Computed values

With DFT-r2SCAN, we obtain for Cu7P12S9Cl7 (P63mc) a m*_DOS (electrons) of 5.4 m_0, a 300 K effective density of conduction-band states NC of 3.2e+20 cm⁻³, a ΔE to next CB of 0.00 eV, a mh* of 3.3 m_0, a mdh* of 3.6 m_0 and a hole effective density of states (Nv) at room temperature of 1.7e+20 cm⁻³.
With HSE06 + SOC, we obtain for CB electrons in orthorhombic Ba(OH)2·3H2O (Pnma) a S (900 K, doping 1e+18 cm⁻³) of -537 μV K⁻¹, a S (900 K, doping 1e+19 cm⁻³) of -341 μV K⁻¹ and a S (900 K, doping 1e+20 cm⁻³) of -159 μV K⁻¹.
With DFT-r2SCAN, we obtain for orthorhombic Y6Co2Au (Immm) a 4d-projected local density of states at the Fermi level per eV per yttrium atom of 0.88, a 3d-projected local density of states at the Fermi level per eV per cobalt atom of 0.58 and a 5d-projected local density of states at the Fermi level per eV per gold atom of 0.10.
Calculations on monoclinic BaHgIn (C2/m) with DFT-PBEsol yield a formation energy of -0.55 eV atom⁻¹.